{"formula": "Ca2ZnTiO5", "sg": "Pnma", "xc": "r2SCAN+rVV10", "unit-cell volume [Å³]": 441.4, "number of formula units Z": 4}
{"formula": "Ir4Bi4Te3S", "sg": "R3, no. 146", "xc": "r2SCAN", "unit cell volume (hexagonal axes) [Å³]": 819.7, "number of atoms in the cell": 36, "volume per atom [Å³]": 22.77}
{"formula": "NbB2", "sg": "I4_1/amd, no. 141", "xc": "r2SCAN", "unit cell volume (Z = 4) [Å³]": 110.5, "volume per atom [Å³]": 9.210}
{"formula": "PtNiO4", "sg": "C2/m, no. 12", "xc": "PBE+D3(BJ)", "volume of the unit cell (12 atoms) [Å³]": 134.6}
{"formula": "Ti4Rh4Bi3As", "sg": "P-43m, no. 215", "xc": "LDA", "unit-cell volume [Å³]": 223.2, "number of atoms in the cell": 12, "volume per atom [Å³]": 18.60}
{"formula": "InGa2Sb3", "sg": "I-4m2, no. 119", "xc": "r2SCAN", "conventional cell volume (Z = 2) [Å³]": 371.0}
{"formula": "YNiAl2", "sg": "Cmcm, no. 63", "xc": "r2SCAN", "volume of the conventional unit cell [Å³]": 283.6, "number of formula units Z": 4, "volume per atom [Å³]": 17.73}
{"formula": "PbFe2O(PO4)2", "sg": "Pmc21", "xc": "r2SCAN+U", "unit cell volume [Å³]": 716.2, "number of formula units Z": 4}